DFT results

formula	symmetry	method	result
FeCr₂Se₄	C2/m	r²SCAN	effective electron mass mn* in the direction of lowest mass 5.25 m_e; effective electron mass mn* in the direction of largest mass 33.38 m_e; electron density-of-states effective mass 11.86 m_e; vertical energy gap from the conduction band edge to the next band up 0.19 eV; closest approach in energy of the next band to the lowest conduction band in the vicinity of the CBM 0.00 eV; energy of the lowest opposite-spin conduction state above the conduction band minimum 0.00 eV
ferroelectric LiNbO₃	-	a calculation of effective masses (r2SCAN on PBE0's structure, without spin-orbit coupling)	effective electron mass mn* in the direction of lowest mass 1.28 m_e; effective electron mass mn* in the direction of largest mass 2.06 m_e; electron density-of-states effective mass 9.19 m_e; vertical energy gap from the conduction band edge to the next band up 0.54 eV; closest approach in energy of the next band to the lowest conduction band in the vicinity of the CBM 0.00 eV; average hole effective mass 3.76 m_e
HgSi2O4	Imma	PBE	effective electron mass mn* in the direction of lowest mass 0.49 m_e; effective electron mass mn* in the direction of largest mass 1.16 m_e; electron density-of-states effective mass 1.99 m_e; vertical energy gap from the conduction band edge to the next band up 1.34 eV; closest approach in energy of the next band to the lowest conduction band in the vicinity of the CBM 0.91 eV; smallest principal effective mass of holes 0.83 m_e
Cu₂MgTe₂	P-3m1	PBE	effective electron mass mn* in the direction of lowest mass 0.18 m_e; effective electron mass mn* in the direction of largest mass 0.21 m_e; electron density-of-states effective mass 0.68 m_e; vertical energy gap from the conduction band edge to the next band up 2.16 eV; closest approach in energy of the next band to the lowest conduction band in the vicinity of the CBM 1.86 eV; smallest principal effective mass of holes 0.92 m_e
LaIn₂I₅	Amm2	a calculation of effective masses (r2SCAN on HSE06+D3's structure, without spin-orbit coupling)	effective electron mass mn* in the direction of lowest mass 2.14 m_e; electron density-of-states effective mass 3.52 m_e; vertical energy gap from the conduction band edge to the next band up 0.24 eV; closest approach in energy of the next band to the lowest conduction band in the vicinity of the CBM 0.07 eV; energy of the lowest opposite-spin conduction state above the conduction band minimum 0.00 eV; average hole effective mass 0.47 m_e
BaCd₂As₂	I4/mmm	r²SCAN	effective electron mass mn* in the direction of lowest mass 0.22 m_e; effective electron mass mn* in the direction of largest mass 1.52 m_e; electron density-of-states effective mass 0.40 m_e; vertical energy gap from the conduction band edge to the next band up 0.78 eV; closest approach in energy of the next band to the lowest conduction band in the vicinity of the CBM 0.77 eV; smallest principal effective mass of holes 0.07 m_e
LiPbAs	P6₃mc	r²SCAN	effective electron mass mn* in the direction of lowest mass 0.31 m_e; effective electron mass mn* in the direction of largest mass 0.38 m_e; electron density-of-states effective mass 1.09 m_e; vertical energy gap from the conduction band edge to the next band up 1.16 eV; closest approach in energy of the next band to the lowest conduction band in the vicinity of the CBM 0.90 eV; smallest principal effective mass of holes 0.19 m_e